First-principles data

We ran DFT (r2SCAN) on Cs3K3MgF8 [R-3m] and found that its bandgap (r2SCAN, SOC not included) is 5.44 eV.
When In5GaS8 [I-4] (at 4 GPa) is calculated with HISS, the theoretical band gap is 0.00 eV.
We ran DFT (r2SCAN) on Na3MnTi2S6 [P-1] and found that its net magnetic moment μ is 0.00 Bohr magnetons per atom.
When hexagonal Er-Zn-Al compound ErZnAl [P6_3/mmc] is calculated with DFT (r2SCAN), the mean atoms-in-molecules (AIM) charge on Er is 1.44 e, the mean atoms-in-molecules (AIM) charge on Zn is -1.52 e and the mean atoms-in-molecules (AIM) charge on Al is 0.08 e.
We ran r2SCAN+rVV10 on monoclinic potassium neptunium plutonium sulfide (K2NpPu2S6) [C2/m] and found that its largest spin magnetic moment in an atom-centered sphere is 4.68 μB.
When rhombohedral manganese iron tantalum oxide (Mn2FeTaO6) [R3] is calculated with r2SCAN+U, the K_0 is 182 GPa.
When tetragonal SrYSe2F [P4/nmm] is calculated with DFT (r2SCAN), the elastic modulus c11 is 111 GPa, the elastic modulus c12 is 34.1 GPa, the elastic modulus c13 is 37.4 GPa, the elastic modulus c33 is 86.2 GPa, the elastic modulus c44 is 9.9 GPa and the elastic modulus c66 is 41.6 GPa.
When Ba2CuHfSe5 [Cmc21] is calculated with r2SCAN+rVV10, the Drude plasma frequency is 1.52 eV, the root-mean-square Fermi velocity is 2.35 ×10⁵ m/s, the interconnect figure of merit ρλ is 52.4 ×10⁻¹⁶ Ω m², the lowest Drude plasma frequency is 0.59 eV, the plasma frequency along the direction where it is highest is 2.22 eV and the product of bulk resistivity and mean free path (ρ_0λ) along the optimal axis is 26.1 ×10⁻¹⁶ Ω m².
When monoclinic LaAsO3 [P2_1/c] is calculated with DFT (r2SCAN), the elastic modulus c44 is 40.0 GPa, the elastic modulus c55 is 30.8 GPa, the elastic modulus c66 is 33.4 GPa, the elastic modulus c15 is -16.5 GPa, the elastic modulus c25 is -16.4 GPa and the elastic modulus c35 is -6.5 GPa.
When orthorhombic lanthanum cobalt germanide (La3Co2Ge2) [Immm] is calculated with DFT (r2SCAN), the Drude plasma frequency is 2.31 eV, the root-mean-square Fermi velocity is 2.77 ×10⁵ m/s, the interconnect figure of merit ρλ is 27.7 ×10⁻¹⁶ Ω m², the lowest Drude plasma frequency is 2.10 eV, the plasma frequency along the direction where it is highest is 2.64 eV and the product of bulk resistivity and mean free path (ρ_0λ) along the optimal axis is 22.2 ×10⁻¹⁶ Ω m².
We ran PET-OMat-S (machine-learned potential) on orthorhombic B2NP [Pmn2_1] and found that its min. optical phonon freq. at Γ (imag. as negative) is 236.0 1/cm, its lattice thermal conductivity at 300 K, averaged over x, y and z is 66.14 W m⁻¹ K⁻¹ and its Tr(κ_L)/3 at 300 K with zero isotopic mass variance is 70.00 W m⁻¹ K⁻¹.
We ran hybrid DFT (HSE06) on neutral H(i) in monoclinic calcium lanthanum nitride (CaLaN4) [C2] (24-atom supercell) and found that its electronic density of states near the Fermi level (within about 0.4 eV) is 0.345 states/eV per atom.
We ran DFT (r2SCAN) on orthorhombic Zr3NiIr2Ga2Al [Amm2] and found that its unscreened free-electron (Drude) plasma energy is 3.56 eV, its smallest principal value of unscreened ħω_p is 1.58 eV, its lowest plasmon excitation energy is 16.89 eV, its solar absorptance of an opaque sample is 44 %, its visible light transmission (VLT) through a 10 nm film is 18 % and its width of the hyperbolic region is 0.08 eV.
We ran r2SCAN+rVV10 on CuTaNbS4 [P3m1] and found that its ρλ along the worst axis is 938 ×10⁻¹⁶ Ω m².
When S(P) in cubic ordered InAs0.25P0.75 [P-43m] (under the most favorable growth conditions for the defect) is calculated with r2SCAN+rVV10 with HSE06 band edges (remark: further charges may be stable), the formation energy with the Fermi level at midgap is -0.09 eV.
We ran DFT (LDA) on the (001) surface of Nb3Ru [Cmcm] (4.5 Å film) and found that its work function φ is 4.15 eV.
We ran DFT (r2SCAN) on tetragonal holmium oxychloride [P4/nmm] (calculated at 300 K) and found that its κ_L is 5.2 W m⁻¹ K⁻¹, its isotopically pure lattice thermal conductivity is 5.2 W m⁻¹ K⁻¹, its κ_lat (grain size 100 nm) is 4.3 W m⁻¹ K⁻¹, its phonon thermal diffusivity is 2.4 mm²/s, its constant-volume heat capacity is 2.15 MJ/(m³ K) and its heat-capacity-weighted anharmonic phonon linewidth as a percentage of frequency is 2.4.
We ran DFT (PBEsol) on tetragonal scandium cobalt silicide (Sc2CoSi2) [P4/mbm] (remark: doubtful: the cell is unstable against strain in DFT) and found that its stiffness matrix element C11 is -1199 GPa, its stiffness matrix element C12 is 1521 GPa, its stiffness matrix element C13 is 81.39 GPa, its stiffness matrix element C33 is 235.3 GPa and its stiffness matrix element C44 is 97.52 GPa.
We ran hybrid DFT (HSE06) on RbFePdF6 [P312] and found that its maximum absolute site-projected moment within Fe spheres is 4.13 μB and its maximum absolute site-projected moment within Pd spheres is 1.47 μB.
When orthorhombic barium strontium oxide (BaSr3O3) [Ima2] is calculated with PBEsol+D3, the theoretical band gap is 0.37 eV.
When a (010)-oriented surface of orthorhombic bismuth chromium oxide (Bi6Cr2O15) [Ccc2] (O-terminated, with Bi beneath) is calculated with DFT (r2SCAN), the surface energy σ is 0.39 J/m2.
When tetragonal barium aluminum selenide (BaAl2Se4) [P4/nbm] is calculated with r2SCAN+rVV10, the conduction-band effective mass parallel to the ab plane is 0.53 m0 and the electron effective mass along the c axis is 0.33 m0.
When F on O's site in KZr(HPO4)(PO4) [P2/c] (site 4g at 0.25 0.29 0.21) is calculated with hybrid DFT (HSE06), the trap level E_t − E_v (1+/1-) is 4.78 eV and the trap depth E_c − E_t (1+/1-) is 1.40 eV.
When orthorhombic plutonium hafnium hydride (Pu2HfH6) [Immm] is calculated with DFT (r2SCAN), the Pu-site μ_spin magnitude (incl. SOC) is 4.18 μB.